| crystal | symmetry | method | energy of formation [eV/atom] |
|---|---|---|---|
| Lu$_7$SnW$_{11}$SbO$_{48}$ | P1 | r2SCAN | -2.67 |
| Np$_{2}$K$_{3}$RbSe$_{6}$ | C2/m | r²SCAN+rVV10 | -1.58 |